Simulation summary

| crystal | space group | method | result |
|---|---|---|---|
| Co₄Ge₃Mn₄Si | #6 | DFT-PBEsol | unit cell volume 145.7 Å³; number of atoms in the cell 12 |
| N₂WZn | #186 | HSE06+D3 | unit cell volume (Z = 2) 81.44 Å³; volume per atom 10.18 Å³ |